Simulation summary

KMnTe2 [I-4m2]; GGA-PBEsol; total magnetic moment per formula unit: 4.0 μB
tetragonal La2PbSe4 [I-42d]; r2SCAN+rVV10; total magnetic moment per formula unit: 0.00 μB
Rb2Mg17Te18 [Cmm2]; r2SCAN+rVV10; total magnetic moment per formula unit: 0.00 μB
tetragonal Ba2CdO2S2Zn [I-4m2]; r2SCAN meta-GGA; total magnetic moment per formula unit: 0.00 μB
tetragonal FeO6TaTi [P4_2nm]; r2SCAN+U; total magnetic moment per formula unit: 0.00 μB
orthorhombic CoLaNi4 [Cmmm]; SOGGA; total magnetic moment per formula unit: 2.55 μB
TiCrO4 [Cmmm]; GGA-PBEsol; total magnetic moment per formula unit: 2.00 μB
Fe2VAl [Fm-3m]; r2SCAN meta-GGA; total magnetic moment per formula unit: 0.00 μB
PuS [Pm-3m]; GGA-PBEsol (remark: another spin order may be lower); total magnetic moment per formula unit: 5.79 μB
SrCu2Ga [R-3m]; r2SCAN+rVV10; total magnetic moment per formula unit: 0.00 μB
monoclinic GaN6Nb3 [Cm]; r2SCAN meta-GGA; total magnetic moment per formula unit: 0.00 μB
orthorhombic InO6Sc3 [Cmc2_1]; r2SCAN meta-GGA; total magnetic moment per formula unit: 0.00 μB
TaVSn2Se8 [P-1]; HSE06+D3(BJ) (remark: another spin order may be lower); total magnetic moment per formula unit: 1.95 μB
tetragonal EuS2 [I4/mcm]; r2SCAN+rVV10 (remark: the magnetic order is undecided); total magnetic moment per formula unit: 7.00 μB
orthorhombic CuInLa2S5 [Pnma]; HSE06 hybrid DFT; total magnetic moment per formula unit: 0.00 μB
cubic AlFe2Mo [Fm-3m]; r2SCAN meta-GGA (remark: not the ground state); total magnetic moment per formula unit: 0.91 μB
CdAs2 [I4122]; r2SCAN+rVV10; total magnetic moment per formula unit: 0.00 μB
monoclinic wolframite-type CuWO4 [P2/c]; GGA-PBEsol; total magnetic moment per formula unit: 0.00 μB
LiLa(CN2)2 [P21/m]; r2SCAN meta-GGA; total magnetic moment per formula unit: 0.00 μB
cubic CoMn7 [Fm-3m]; HSE12 (remark: doubtful; another spin order may be lower); total magnetic moment per formula unit: 33.05 μB
monoclinic AgO4ScSr2 [P2_1/c]; r2SCAN meta-GGA; total magnetic moment per formula unit: 0.00 μB
trigonal CoMnS2 [P-3m1]; GGA-PBEsol (remark: other calculations of this phase find no net moment); total magnetic moment per formula unit: 2.18 μB
trigonal O7Rb2Tl2V2 [P-3m1]; r2SCAN+U; total magnetic moment per formula unit: 0.00 μB
orthorhombic CGaTi3 [Cmcm]; r2SCAN meta-GGA; total magnetic moment per formula unit: 0.00 μB